Calculated properties

MgSiB4 in P6/mmm, no. 191 by PET-MAD-S 1.6 (machine-learned potential) -> cell volume per atom 8.9 Å^3/atom